[a learned potential, harmonic, on a structure that the potential relaxed and DFT didn't] hexagonal Be₃O₄Sr in No. 190: MLIP ratio of the top to the bottom of the first phonon gap (1 if gapless) = 1, ZPE (MLIP) = 99.5 meV per atom, vibrational contribution to the entropy at T = 298 K (ML potential) = 104.8 J/(mol K)
[a learned potential, harmonic, on a structure that the potential relaxed and DFT didn't] monoclinic Br₈Ga₂Mg in No. 12: MLIP ratio of the top to the bottom of the first phonon gap (1 if gapless) = 1.23, ZPE (MLIP) = 25.0 meV per atom, vibrational contribution to the entropy at T = 298 K (ML potential) = 474 J/(mol K)
[a learned potential, harmonic, on a structure that the potential relaxed and DFT didn't] LiWO4H in P21/c: MLIP ratio of the top to the bottom of the first phonon gap (1 if gapless) = 1.17, ZPE (MLIP) = 108.8 meV per atom, vibrational contribution to the entropy at T = 298 K (ML potential) = 119.7 J/(mol K)
[a learned potential, harmonic, on a structure that the potential relaxed and DFT didn't] Na2Mn5Ge2O10 in C2: MLIP ratio of the top to the bottom of the first phonon gap (1 if gapless) = 1.21, ZPE (MLIP) = 63.1 meV per atom, vibrational contribution to the entropy at T = 298 K (ML potential) = 408 J/(mol K)
[PET-MAD, harmonic, on a structure that the potential relaxed and DFT didn't] monoclinic Cd₃GaSb₃ in No. 14: MLIP ratio of the top to the bottom of the first phonon gap (1 if gapless) = 1.04, ZPE (MLIP) = 19.3 meV per atom, vibrational contribution to the entropy at T = 298 K (ML potential) = 329.7 J/(mol K)
[a learned potential, harmonic, on a structure that the potential relaxed and DFT didn't] Y6Se5 in C2/m: MLIP ratio of the top to the bottom of the first phonon gap (1 if gapless) = 1.21, ZPE (MLIP) = 27.2 meV per atom, vibrational contribution to the entropy at T = 298 K (ML potential) = 405 J/(mol K)
[PET-OMAD, harmonic (on a structure that the potential relaxed and DFT didn't)] hexagonal HgIr₂Te in No. 187, element: Te: MLIP ratio of the top to the bottom of the first phonon gap (1 if gapless) = 1, ZPE (MLIP) = 21.9 meV per atom, vibrational contribution to the entropy at T = 298 K (ML potential) = 168.0 J/(mol K), MLIP harmonic C_V(298 K) = 96.8 J/(mol K), MLIP-predicted mean tellurium phonon frequency = 145 1/cm, rms displacement of Te along one axis at 298 K from a machine-learned potential = 0.077 Å
[a learned potential, harmonic, on a structure that the potential relaxed and DFT didn't] orthorhombic SSe₂Zr in No. 62: MLIP ratio of the top to the bottom of the first phonon gap (1 if gapless) = 1.04, ZPE (MLIP) = 34.8 meV per atom, vibrational contribution to the entropy at T = 298 K (ML potential) = 129.2 J/(mol K)
[PET-MAD, harmonic (on a structure that the potential relaxed and DFT didn't)] rhombohedral Ba₈Cs₂Te₉ in No. 166: MLIP ratio of the top to the bottom of the first phonon gap (1 if gapless) = 1, ZPE (MLIP) = 14.1 meV per atom, vibrational contribution to the entropy at T = 298 K (ML potential) = 980 J/(mol K), MLIP harmonic C_V(298 K) = 467 J/(mol K)
[PET-MAD, harmonic (on a structure that the potential relaxed and DFT didn't)] hexagonal AgB₄Li₂Mo in No. 187: MLIP ratio of the top to the bottom of the first phonon gap (1 if gapless) = 1.25, ZPE (MLIP) = 84.1 meV per atom, vibrational contribution to the entropy at T = 298 K (ML potential) = 132.8 J/(mol K), MLIP harmonic C_V(298 K) = 133.6 J/(mol K)
[PET-MAD, harmonic (on a structure that the potential relaxed and DFT didn't)] K3BaHTe2 in I4mm, element: Ba: MLIP ratio of the top to the bottom of the first phonon gap (1 if gapless) = 3.86, ZPE (MLIP) = 33.6 meV per atom, vibrational contribution to the entropy at T = 298 K (ML potential) = 289.1 J/(mol K), MLIP harmonic C_V(298 K) = 156.8 J/(mol K), MLIP-predicted mean barium phonon frequency = 71 1/cm, rms displacement of Ba along one axis at 298 K from a machine-learned potential = 0.129 Å
[a learned potential, harmonic, on a structure that the potential relaxed and DFT didn't] orthorhombic AlLiS₂ in No. 33: MLIP ratio of the top to the bottom of the first phonon gap (1 if gapless) = 1.19, ZPE (MLIP) = 55.5 meV per atom, vibrational contribution to the entropy at T = 298 K (ML potential) = 87.2 J/(mol K)